First-principles data

Calculations on B2 TiRu (Pm-3m) (at 6 GPa) with PBEsol yield a density of states within about 0.2 eV of the Fermi level of 0.267 states/eV per atom, a mean Fermi velocity of 6.880 10⁵ m/s, a shear modulus (Hill average) of 126.3 GPa, a Young's modulus (Hill average) of 326.0 GPa, an elastic constant C11 of 488.4 GPa and an elastic constant C12 of 145.9 GPa.
With PBE, we obtain for LiAg (P-6m2, hexagonal) (in the LiPt lattice) a density of states within about 0.2 eV of the Fermi level of 0.308 states/eV per atom, a mean Fermi velocity of 10.01 10⁵ m/s, a Drude plasma energy (mean over directions) of 7.938 eV, a Drude plasma energy (in the basal plane) of 8.271 eV, a Drude plasma energy (along c) of 7.226 eV and a resistivity times mean free path, ρλ (mean over directions) of 8.492 10⁻¹⁶ Ω m².
With PBE+D3(BJ), we obtain for ZrCl (R-3m, rhombohedral) (remark: doubtful) a density of states within about 0.2 eV of the Fermi level of 0.240 states/eV per atom.
Calculations on alpha-Ta2C (P-3m1) (at 9 GPa) with PBE yield a density of states within about 0.2 eV of the Fermi level of 0.228 states/eV per atom and a mean Fermi velocity of 4.528 10⁵ m/s.
With RPBE, we obtain for L12 Ag3Au (remark: doubtful) a density of states within about 0.2 eV of the Fermi level of 0.311 states/eV per atom and a mean Fermi velocity of 10.63 10⁵ m/s.
Calculations on Ag (Fm-3m, cubic) ((001) biaxial strain, ε = +1.5%) with SCC-DFTB (tight binding) yield a density of states within about 0.2 eV of the Fermi level of 0.339 states/eV per atom, a mean Fermi velocity of 11.65 10⁵ m/s, an energy relative to the unstrained cell of 0.963 meV/atom and a mean in-plane stress, positive in tension of 0.546 GPa.
With PBEsol, we obtain for the (10-10) surface of Ta2NbP3 (P-62m) (19.7 Å film) a density of states within about 0.2 eV of the Fermi level of 0.321 states/eV per atom.
With LDA, we obtain for CoNiGeSi (Pmc21, orthorhombic) a density of states within about 0.2 eV of the Fermi level of 0.339 states/eV per atom.
Calculations on Ga2CS (P63/mmc) with LDA yield a density of states within about 0.2 eV of the Fermi level of 0.189 states/eV per atom.
With rev-vdW-DF2, we obtain for tetragonal LaC2 (I4/mmm, tetragonal) ((001) biaxial strain, ε = +2%) a density of states within about 0.2 eV of the Fermi level of 0.349 states/eV per atom and a mean Fermi velocity of 7.120 10⁵ m/s.
With LDA, we obtain for Al2Cu (P-3m1) a density of states within about 0.2 eV of the Fermi level of 0.267 states/eV per atom and a mean Fermi velocity of 9.537 10⁵ m/s.
Calculations on AlAg (P4/nmm, tetragonal) with PBEsol yield a density of states within about 0.2 eV of the Fermi level of 0.385 states/eV per atom, a mean Fermi velocity of 8.826 10⁵ m/s, a Drude plasma energy (mean over directions) of 8.318 eV, a Drude plasma energy (in the basal plane) of 8.892 eV, a Drude plasma energy (along c) of 7.029 eV and a resistivity times mean free path, ρλ (mean over directions) of 7.796 10⁻¹⁶ Ω m².
Calculations on ZrS (P4/nmm, tetragonal) with PW91+SOC yield a density of states within about 0.2 eV of the Fermi level of 0.621 states/eV per atom and a mean Fermi velocity of 5.420 10⁵ m/s.
Calculations on rhombohedral Sb (R-3m, rhombohedral) ((0001) biaxial strain, ε = +1%) with PBEsol (remark: doubtful: the k-mesh, or the interpolation on it, may be too coarse) yield a density of states within about 0.2 eV of the Fermi level of 0.065 states/eV per atom.
Calculations on Ti2AlC MAX phase (+3% biaxial (0001) strain at constant perpendicular cell length) with WC yield a density of states within about 0.2 eV of the Fermi level of 0.331 states/eV per atom.
With PBE, we obtain for fcc Cu (at 1.5 GPa) a density of states within about 0.2 eV of the Fermi level of 0.306 states/eV per atom and a mean Fermi velocity of 10.77 10⁵ m/s.
Calculations on MnRhNiSn (F-43m, cubic) ((111) biaxial strain, ε = +3%) with LDA yield a density of states within about 0.2 eV of the Fermi level of 0.784 states/eV per atom, a mean Fermi velocity of 3.832 10⁵ m/s, a spin polarisation near the Fermi level of -30.11 % and a largest spin moment on one atom of 3.499 μB.
Calculations on In2Al2PAs3 (R3m) (-2.4% biaxial strain in the (11-20) plane, other dimensions held) with r2SCAN yield a density of states within about 0.2 eV of the Fermi level of 0.389 states/eV per atom, an energy relative to the unstrained cell of 14.21 meV/atom and a mean in-plane stress, positive in tension of -5.062 GPa.
Calculations on ZrTaNb2N4 (P4mm) with r2SCAN yield a density of states within about 0.2 eV of the Fermi level of 0.405 states/eV per atom.
Calculations on blue gold (AuIn2) ((111) biaxial strain, ε = +2%) with RPBE yield a density of states within about 0.2 eV of the Fermi level of 0.377 states/eV per atom, a mean Fermi velocity of 11.22 10⁵ m/s and a mean in-plane stress, positive in tension of 1.393 GPa.
With PBE, we obtain for C15 YIr2 a density of states within about 0.2 eV of the Fermi level of 0.605 states/eV per atom.
Calculations on hcp Tc (P63/mmc) with PBE yield a density of states within about 0.2 eV of the Fermi level of 1.061 states/eV per atom, a mean Fermi velocity of 5.142 10⁵ m/s, a Drude plasma energy (mean over directions) of 8.116 eV, a Drude plasma energy (in the basal plane) of 7.542 eV, a Drude plasma energy (along c) of 9.157 eV and a resistivity times mean free path, ρλ (mean over directions) of 4.891 10⁻¹⁶ Ω m².
Calculations on BC8 Ge ((110) biaxial strain, ε = +3%) with PBEsol yield a density of states within about 0.2 eV of the Fermi level of 0.210 states/eV per atom, an energy relative to the unstrained cell of 14.99 meV/atom and a mean in-plane stress, positive in tension of 3.656 GPa.
With PBEsol, we obtain for Hf3WAl2C2 (P3m1, trigonal) a density of states within about 0.2 eV of the Fermi level of 0.297 states/eV per atom.